r2SCAN meta-GGA gives a-Si24.1Sr16.7Al3.1O29.2N26.9 (remark: a learned potential made the glass) a static dielectric constant of 10.213.

r2SCAN meta-GGA predicts that glassy Al₀.₅₅Hf₀.₄₅O₁.₇₂ (remark: a learned potential made the glass) has a static dielectric constant of 13.495.

r2SCAN meta-GGA predicts that glassy Hf₀.₇₆Ta₀.₁Ti₀.₀₈Nb₀.₀₆O₂.₀₈ (remark: a learned potential made the glass) has a static dielectric constant of 19.727.

r2SCAN meta-GGA gives glassy Ba₀.₃₇Pb₀.₂₃Te₀.₄O₁.₄ (remark: a learned potential made the glass) a static dielectric constant of 14.098.

r2SCAN meta-GGA predicts that amorphous As8Ge8Sb5Se79 (remark: a learned potential made the glass) has a static dielectric constant of 9.662.

r2SCAN meta-GGA predicts that glassy Te₀.₅₃Si₀.₄Ge₀.₀₇ (remark: a learned potential made the glass) has a static dielectric constant of 11.583.

r2SCAN meta-GGA gives amorphous Hf85La15 oxynitride with 38% N (remark: a learned potential made the glass) a static dielectric constant of 24.978.

r2SCAN meta-GGA gives glassy Al₀.₉₃Ta₀.₀₇O₁.₅₇ (remark: a learned potential made the glass) a static dielectric constant of 9.020.

r2SCAN meta-GGA predicts that glassy Ta₀.₅₄Si₀.₁₈Hf₀.₁₇Al₀.₁₁O₂.₂₁ (remark: a learned potential made the glass) has a static dielectric constant of 13.130.